DFT results

Formula	Space group	System	Method	Result
Ni3OF5	P1, no. 1	-	r2SCAN+U	stiffness matrix element C45 0.2 GPa; stiffness matrix element C46 0.1 GPa; stiffness matrix element C56 25.1 GPa
LaGe2TaO8	I-4m2	-	DD-r2SCANH+SOC	computed band gap 5.56 eV
copper(I) phosphate	P-43m, no. 215	-	MACE-MPA-0 (machine-learned potential)	V/N 11.7 Å^3/atom
silver copper sulfide	Pnma, no. 62	Ag vacancy	hybrid DFT (HSE06)	acceptor ionization energy (0/-) 0.03 eV; E_CBM - E(0/-) 1.19 eV